Computed values

Y₅Si₂Sb (I4/mcm, tetragonal)
functional: r2SCAN
average QTAIM charge of Y: 1.38 e
average QTAIM charge of Si: -2.21 e
average QTAIM charge of Sb: -2.21 e

MgPt2Cu (Cmmm)
functional: r2SCAN
average QTAIM charge of Mg: 1.63 e
average QTAIM charge of Pt: -0.97 e
average QTAIM charge of Cu: 0.32 e

LiSr2La2RuO8 (Imm2)
functional: r2SCAN
average QTAIM charge of Li: 0.90 e
average QTAIM charge of Sr: 1.60 e
average QTAIM charge of La: 2.10 e
average QTAIM charge of Ru: 2.02 e
average QTAIM charge of O: -1.29 e

ScHf₂Ru₄Al (R3̄m, rhombohedral)
functional: r2SCAN
average QTAIM charge of Sc: 1.52 e
average QTAIM charge of Hf: 1.54 e
average QTAIM charge of Ru: -1.56 e
average QTAIM charge of Al: 1.63 e

YAu₄Sn (P6/mmm, hexagonal)
functional: r2SCAN
average QTAIM charge of Y: 1.84 e
average QTAIM charge of Au: -0.56 e
average QTAIM charge of Sn: 0.40 e

Rb₅AuSb₂ (R3̄m, rhombohedral)
functional: r²SCAN+rVV10
average QTAIM charge of Rb: 0.71 e
average QTAIM charge of Au: -0.88 e
average QTAIM charge of Sb: -1.33 e

La₂Zn₂Ga (Cmmm, orthorhombic)
functional: r2SCAN
average QTAIM charge of La: 1.22 e
average QTAIM charge of Zn: -0.67 e
average QTAIM charge of Ga: -1.10 e

Sc₂TaNbC₄ (P2/m, monoclinic)
functional: r2SCAN
average QTAIM charge of Sc: 1.72 e
average QTAIM charge of Ta: 2.10 e
average QTAIM charge of Nb: 1.95 e
average QTAIM charge of C: -1.87 e